DFT (PBEsol) run on rhombohedral Sn5SSe3Te (space group R3m) (remark: without LO-TO splitting) finished: highest-frequency Γ mode without LO–TO splitting = 199 cm^-1
SevenNet-0 (machine-learned potential) run on TaAlRu3 (space group Cmcm) (remark: without LO-TO splitting) finished: highest-frequency Γ mode without LO–TO splitting = 311 cm^-1
SOGGA run on trigonal Ca3N2 (space group P-3m1), +1.2% biaxial strain in the (10-10) plane (remark: without LO-TO splitting) finished: highest-frequency Γ mode without LO–TO splitting = 411 cm^-1
r2SCAN meta-GGA run on rhombohedral Hf2CN (space group R-3m) (remark: without LO-TO splitting) finished: highest-frequency Γ mode without LO–TO splitting = 660 cm^-1
MACE-MPA-0 (machine-learned potential) run on orthorhombic Ti4Mo3Pt (space group Pmmm) (remark: without LO-TO splitting) finished: highest-frequency Γ mode without LO–TO splitting = 230 cm^-1
r2SCAN meta-GGA run on K2MoO3(SeO3) (space group P21/c) (remark: without LO-TO splitting) finished: highest-frequency Γ mode without LO–TO splitting = 927 cm^-1
r2SCAN meta-GGA run on monoclinic Ba2CaUO6 (space group P21/c) (remark: without LO-TO splitting) finished: highest-frequency Γ mode without LO–TO splitting = 731 cm^-1
r2SCAN meta-GGA run on Ru2CuPtO8 (space group Immm), -0.5% biaxial strain in the (100) plane (remark: without LO-TO splitting) finished: highest-frequency Γ mode without LO–TO splitting = 744 cm^-1